DFT results

- MnCr$_{2}$TeS$_{3}$ in Cm: r2SCAN conventional cell volume (Z = 2) 274.8 Å³
- CaTi$_{4}$Sn$_{3}$O$_{12}$ in P-1: r2SCAN conventional cell volume 578.0 Å³, number of atoms in the cell 40, volume per atom 14.45 Å³
- CaB$_{2}$C$_{2}$ in Pnnm: revTPSS conventional cell volume (Z = 2) 110.0 Å³
- Sc$_{2}$InAlN$_{4}$ in Pmm2: PBEsol conventional cell volume 87.33 Å³, number of formula units Z 1